formula & symmetry & theory & result \\
\hline
MoO2 & Fm-3m & DFT (PBEsol) & unit cell volume (Z = 4) 117.4 Å³ \\
CuPtO3 & R-3 & r2SCAN meta-GGA & unit cell volume (hexagonal axes, Z = 6) 320.5 Å³ \\
CoB & Cmcm & SevenNet-l3i5 (machine-learned potential) & unit cell volume 62.01 Å³; number of atoms in the cell 8; volume per atom 7.751 Å³ \\
CuV4Se8 & F-43m & r2SCAN meta-GGA & unit cell volume (Z = 4) 1056 Å³ \\
NiIn2S4 & P-3m1 & r²SCAN+rVV10 & unit cell volume 155.9 Å³; number of formula units Z 1; volume per atom 22.27 Å³ \\
ScTiO3 & R3m & MACE-MPA-0 (machine-learned potential) & unit cell volume (hexagonal axes) 188.9 Å³; number of atoms in the cell 15 \\
MnGa & P213 & HSEsol & unit cell volume 125.0 Å³; number of formula units Z 4; volume per atom 15.63 Å³ \\
HgMg4S5 & I-4 & CHGNet 0.3.0 (machine-learned potential) & unit cell volume 480.5 Å³; number of formula units Z 2; volume per atom 24.03 Å³ \\
MgSn7O8 & I4mm & MACE-MPA-0+D3(BJ) (machine-learned potential) & unit cell volume 573.2 Å³; number of atoms in the cell 32 \\
C4H10N4O2 & P21/c & r²SCAN+rVV10 & unit cell volume (40 atoms) 309.6 Å³; volume per atom 7.740 Å³ \\
KNaNb2O6 & R3m & r2SCAN meta-GGA & unit cell volume (hexagonal axes) 381.9 Å³; number of atoms in the cell 30; volume per atom 12.73 Å³ \\
wurtzite SiGe & - & WC & unit cell volume (4 atoms) 85.64 Å³; volume per atom 21.41 Å³ \\
V2AlC MAX phase & - & MS2 & unit cell volume 94.16 Å³; number of formula units Z 2 \\
MgY5Sc4 & P4/mmm & MACE-MPA-0 (machine-learned potential) & unit cell volume 284.7 Å³; number of formula units Z 1 \\
antiperovskite Cr3SnN & - & DFT (PBE) & unit cell volume (5 atoms) 61.95 Å³ \\
GaGeCO6 & P1 & r²SCAN+rVV10 & unit cell volume 836.6 Å³; number of formula units Z 8 \\